* CsLaTi2O6 (P4/mmm): SevenNet-0 (machine-learned potential) cell volume V 128.2 Å³, number of formula units Z 1
* zirconium tetrachloride (ZrCl₄) (Pca2₁, orthorhombic): r2SCAN+rVV10 unit-cell volume 542.4 Å³, number of atoms in the cell 20, volume per atom 27.12 Å³
* InGe₂O₆ (P-31m, trigonal): r2SCAN+rVV10 volume of the conventional unit cell 95.49 Å³, number of formula units Z 1
* BaCa₈As₆ (R-3, rhombohedral): PBEsol conventional cell volume (hexagonal axes, Z = 3) 1306 Å³
* LaScRu₄ (P-3m1, trigonal): PBE unit cell volume (12 atoms) 212.9 Å³, volume per atom 17.74 Å³
* MnZn3 (Pm-3m): PET-OMat-S (machine-learned potential) (remark: not the ground state) unit cell volume 51.74 Å³, number of formula units Z 1
* chalcopyrite zinc silicon arsenide: PBEsol+U unit-cell volume 338.2 Å³, number of atoms in the cell 16, volume per atom 21.14 Å³
* CeCuCd (P-62m): r2SCAN volume of the unit cell (9 atoms) 202.9 Å³
* InGaO2 (R-3m): r2SCAN+rVV10 unit cell volume (hexagonal axes) 150.1 Å³, number of atoms in the cell 12, volume per atom 12.51 Å³
* Hf6CN2 (P-31m): r2SCAN cell volume V (Z = 1) 141.9 Å³, volume per atom 15.77 Å³
* Ba₂MnSiO₆ (Pmc2₁, orthorhombic): r2SCAN+U unit cell volume (Z = 2) 305.6 Å³, volume per atom 15.28 Å³
* CoPtCu₂Al₄ (P4mm, tetragonal): SevenNet-0 (machine-learned potential) volume of the conventional unit cell (8 atoms) 106.2 Å³
* LiHfRhPb (F-43m, cubic): revTPSS volume of the conventional unit cell 269.0 Å³, number of atoms in the cell 16, volume per atom 16.81 Å³
* L12 Mn₃Ge (Pm-3m, cubic): GAM unit cell volume 59.53 Å³, number of atoms in the cell 4, volume per atom 14.88 Å³
* Mg₃Sc (P6₃/mmc, hexagonal): r2SCAN+rVV10 volume of the conventional unit cell (Z = 2) 180.9 Å³
* LiRhTiO₄ (Imma, orthorhombic): r2SCAN volume of the conventional unit cell (Z = 4) 296.0 Å³
* Cu2HgBr2I2 (P1): GFN1-xTB (tight binding) cell volume V (Z = 1) 220.3 Å³, volume per atom 31.48 Å³
* Sr₂MnReO₆ (Fm-3m, cubic): PET-OMat-S (machine-learned potential) unit cell volume (40 atoms) 531.4 Å³, volume per atom 13.29 Å³
* LaZn₂In (Pmma, orthorhombic): PBEsol volume of the conventional unit cell 172.3 Å³, number of atoms in the cell 8, volume per atom 21.54 Å³
* Hf₂Nb₂SeS₃Te₄ (P1, triclinic): r2SCAN+D3(BJ) cell volume 302.9 Å³, number of atoms in the cell 12, volume per atom 25.24 Å³
* WTi₂VO₈ (Cmm2, orthorhombic): LDA (remark: doubtful) cell volume 244.8 Å³, number of formula units Z 2
* scheelite-type lanthanum arsenate: r2SCAN+D3(BJ)-ATM volume of the unit cell (24 atoms) 317.8 Å³
* NaSn₄Se₈ (R-3m, rhombohedral): r2SCAN+rVV10 unit cell volume (hexagonal axes) 1078 Å³, number of atoms in the cell 39, volume per atom 27.64 Å³
* MgZnO₂ (R3m, rhombohedral): PBE+D3 cell volume V (hexagonal axes) 146.6 Å³, number of formula units Z 3